Simulation summary

When TiZn$_{5}$ (space group No. 65) is calculated with r²SCAN, the energy above the ground-state hull is 16 meV atom⁻¹, the atomization energy per atom is 2.15 eV atom⁻¹, the Fermi-level density of states is 0.38 per eV per atom, the bare Sommerfeld coefficient is 5.40 mJ/(mol K²) and the mass per unit volume is 7.18 g/cm³.
When Ni$_{2}$IrSe$_{6}$ (space group No. 12) is calculated with r²SCAN+rVV10, the energy above the ground-state hull is 21 meV atom⁻¹, the atomization energy per atom is 4.08 eV atom⁻¹, the Fermi-level density of states is 0.25 per eV per atom, the bare Sommerfeld coefficient is 5.22 mJ/(mol K²), the mass per unit volume is 7.72 g/cm³ and the ΔE$_{f}$ with SOC is -0.347 eV atom⁻¹.
We ran r²SCAN on Ca4PtAgAu2 (space group R-3m) and found that its energy above the ground-state hull is 39 meV atom⁻¹, its atomization energy per atom is 3.69 eV atom⁻¹, its Fermi-level density of states is 0.69 per eV per atom, its bare Sommerfeld coefficient is 12.96 mJ/(mol K²), its mass per unit volume is 7.71 g/cm³ and its ΔE$_{f}$ with SOC is -0.711 eV atom⁻¹.
We ran r²SCAN on pyrite-type lead dioxide (PbO2) (space group No. 205) and found that its vibrational contribution to the entropy at 50 K is 8.1 J/(mol K), its vibrational contribution to the entropy at 100 K is 23.7 J/(mol K), its vibrational contribution to the entropy at 200 K is 51.9 J/(mol K), its vibrational contribution to the entropy at 298 K is 74.4 J/(mol K), its vibrational contribution to the entropy at 600 K is 121.2 J/(mol K) and its vibrational contribution to the entropy at 1000 K is 158.1 J/(mol K). In the lab, PbO2 (tetragonal, P42/mnm) shows a standard entropy of 68.6 J/(mol K) (298 K).
We ran PBEsol+DMFT on VAlC2 (space group P3m1) and found that its Sommerfeld constant is 3.204 mJ/(mol K²).
When Sc$_{2}$Mn$_{3}$Al (space group No. 166) is calculated with PBEsol+DMFT, the Sommerfeld constant is 20.130 mJ/(mol K²).
When trirutile Ta$_{2}$VO$_{6}$ is calculated with a learned potential, harmonic, at constant volume, without any electrons' part, on a structure that the potential relaxed and DFT didn't, the lattice specific heat C$_{v}$ at 298 K (harmonic phonons, ML potential) is 168.3 J/(mol K).
We ran PBEsol+DMFT on TiSTe (space group P-6m2) and found that its Sommerfeld constant is 4.578 mJ/(mol K²).
When Y$_{2}$RuZn$_{16}$ (space group No. 160) is calculated with r²SCAN, the energy above the ground-state hull is 15 meV atom⁻¹, the atomization energy per atom is 2.27 eV atom⁻¹, the Fermi-level density of states is 0.36 per eV per atom, the bare Sommerfeld coefficient is 16.3 mJ/(mol K²) and the mass per unit volume is 7.50 g/cm³.
We ran a learned potential, harmonic, on a structure that the potential relaxed and DFT didn't on Co5Ge2B (space group I4/mcm) and found that its upper edge divided by lower edge of the lowest-frequency gap in the phonon spectrum computed with a machine-learning force field (1 without a gap) is 1.15, its zero-point vibrational energy (ZPVE) from a machine-learning interatomic potential is 41.9 meV atom⁻¹ and its S$_{vib}$ (298 K, MLIP) is 224.0 J/(mol K).
When La$_{4}$Ir$_{2}$I$_{3}$ (space group No. 164) is calculated with r²SCAN+rVV10, the energy above the ground-state hull is 39 meV atom⁻¹, the atomization energy per atom is 5.33 eV atom⁻¹, the Fermi-level density of states is 0.59 per eV per atom, the bare Sommerfeld coefficient is 12.60 mJ/(mol K²), the mass per unit volume is 7.36 g/cm³ and the ΔE$_{f}$ with SOC is -1.250 eV atom⁻¹.
We ran r²SCAN on Ru$_{2}$HfSi (space group No. 123) and found that its mean linear expansion coefficient α at 300 K is 7.591 ×10⁻⁶ K⁻¹, its Grüneisen coefficient at a temperature of 300 K is 2.123, its heat capacity at constant pressure (300 K) is 93.20 J/(mol K) and its S_298.15 is 114.72 J/(mol K).